Q: What does PBEsol give for Ba5CaSr3Mg3 (Cmm2)?
A: The unit cell volume is 1100 Å³, the number of formula units Z is 2 and the volume per atom is 45.84 Å³.

Task: estimate the PBEsol result for orthorhombic tridymite (silica) (C2221).
Answer: unit cell volume (Z = 8) 367.5 Å³

Task: estimate the AM05 result for HfTiB4 (P6/mmm).
Answer: unit cell volume 54.17 Å³ and number of formula units Z 1

Q: What does PBE give for RuAl2 (I4/mmm)?
A: The unit cell volume is 84.37 Å³ and the number of atoms in the cell is 6.

Q: What does SevenNet-l3i5 (machine-learned potential) give for Rb4MoS4 (P-43m)?
A: The unit cell volume is 314.9 Å³ and the number of formula units Z is 1.

Task: estimate the WC result for Pd6Cu2B (Fm-3m).
Answer: unit cell volume (36 atoms) 490.4 Å³

Task: estimate the PET-OMat-S (machine-learned potential) result for Ga3PAsSb (Cm).
Answer: unit cell volume (12 atoms) 296.0 Å³

Q: What does SevenNet-l3i5 (machine-learned potential) give for Pb2BiNbO6 (P4/mmm)?
A: The unit cell volume (Z = 1) is 156.0 Å³.

Task: estimate the r2SCAN result for BaLaNi2P2 (P63/mmc).
Answer: unit cell volume (Z = 2) 247.1 Å³ and volume per atom 20.59 Å³

Task: estimate the r2SCAN result for ZnBe3Te4 (I-42m).
Answer: unit cell volume (16 atoms) 385.1 Å³

Q: What does PBEsol give for BiGaO3 (Cm)?
A: The unit cell volume (Z = 2) is 129.3 Å³.

Q: What does rev-vdW-DF2 give for HfTiVSe6 (Cm)?
A: The unit cell volume (18 atoms) is 397.7 Å³.

Q: What does PBE give for HfTiSi2 (Pmc21)?
A: The unit cell volume is 129.1 Å³ and the number of formula units Z is 2.

Task: estimate the r2SCAN+SOC result for Y3ZnHgIn (I4/mmm).
Answer: unit cell volume (24 atoms) 596.9 Å³

Q: What does r2SCAN give for Sr2Al2O5 (Ima2)?
A: The unit cell volume is 447.1 Å³, the number of atoms in the cell is 36 and the volume per atom is 12.42 Å³.

Q: What does PBE+D3 give for In4AlAs5 (I-4m2)?
A: The unit cell volume is 558.2 Å³ and the number of formula units Z is 2.